Simulation summary

Calculations on double perovskite Y2CoRuO6 with r2SCAN+U yield a distance to the next valence band of its spin of 0.43 eV.
Calculations on Na2MnSe2S (No. 12) with DFT-r2SCAN yield a distance to the next valence band of its spin of 0.00 eV.
Calculations on Sr3ZnRu2O9 (No. 14) with DFT-r2SCAN yield a distance to the next valence band of its spin of 0.00 eV.
Calculations on GdNiBi (F-43m) with DFT-r2SCAN yield a distance to the next valence band of its spin of 0.00 eV.
With DFT-r2SCAN, we obtain for Li5Cu3O6 (No. 1) a distance to the next valence band of its spin of 0.15 eV.
With r2SCAN+rVV10, we obtain for TcHICl6 (P1) a distance to the next valence band of its spin of 0.08 eV.
Calculations on C6H12Br2N4NiO2 (P21/c) with r2SCAN+rVV10 yield a distance to the next valence band of its spin of 0.27 eV.
With DFT-r2SCAN, we obtain for MgRuSbO6 (P42nm) a distance to the next valence band of its spin of 0.02 eV.